Computed values

Compound  Symmetry  Case  Method  Ratio of POP to total scattering rate for holes in the pristine crystal at T = 900 K [%]  1/τ_POP (holes, pure crystal, 900 K) [per ps]  AMSET-predicted Seebeck coefficient α at n_h = 10¹⁹ cm⁻³ and T = 900 K [μV K⁻¹]
Tl2CaS2  R-3m  temperature: 900, bands: hse06, carriers: holes, doping: 19  AMSET without the carriers' screening of phonons (r²SCAN's bands fitted to HSE06's, with spin-orbit coupling)  93  369.1  333